DFT results

At the SevenNet-l3i5 (machine-learned potential) level, K4Ge4As2SbP (Cm, monoclinic) shows a unit cell volume (24 atoms) of 701.8 Å³.